We ran r2SCAN on the (1 0 2) CuThAsO surface [P4/nmm] (remark: on (102), nearest to O and Th) and found that its r2SCAN energy of H₂ fragments coadsorbed on neighboring sites is 0.26 eV.

We ran r2SCAN on the (1 0 3) Ca₂Na₃SbO₆ surface [Fddd] (remark: on (103), nearest to Ca and O) and found that its r2SCAN energy of H₂ fragments coadsorbed on neighboring sites is -0.25 eV.

We ran r2SCAN on the (1 0 -1) face of scandium hafnium nitride ScHf₅N₃ [C2/m] (remark: on (10−1), next to Hf and Sc) and found that its r2SCAN energy of H₂ fragments coadsorbed on neighboring sites is -2.43 eV.